At the r2SCAN level, half-Heusler TaRuSb shows a thermal pressure coefficient at 300 K (r2SCAN) of 3.27 MPa/K and a magnitude of the average linear thermal expansion coefficient at 300 K (r2SCAN) of 5.7 ppm/°C.